Calculations on YTaIr (Imma) with r2SCAN yield a plasma frequency of 4.18 eV, a rms Fermi velocity of 4.47 ×10⁵ m/s, a resistivity times mean free path of 13.0 ×10⁻¹⁶ Ω m², a lowest plasma frequency of 3.75 eV, a highest plasma frequency of 4.87 eV and a resistivity times mean free path along best axis of 9.68 ×10⁻¹⁶ Ω m². Calculations on Sr2CaAl2Sb4 (C2/m) with r2SCAN+rVV10 yield a plasma frequency of 0.27 eV, a rms Fermi velocity of 2.25 ×10⁵ m/s, a lowest plasma frequency of 0.15 eV and a highest plasma frequency of 0.35 eV. With r2SCAN, we obtain for Pd8AgAl2 (Immm) a plasma frequency of 4.20 eV, a rms Fermi velocity of 5.12 ×10⁵ m/s, a resistivity times mean free path of 15.8 ×10⁻¹⁶ Ω m², a lowest plasma frequency of 4.14 eV, a highest plasma frequency of 4.25 eV and a resistivity times mean free path along best axis of 14.9 ×10⁻¹⁶ Ω m². Calculations on TiVRu2 (Fm-3m) with r2SCAN yield a plasma frequency of 3.15 eV, a rms Fermi velocity of 2.70 ×10⁵ m/s and a resistivity times mean free path of 15.0 ×10⁻¹⁶ Ω m².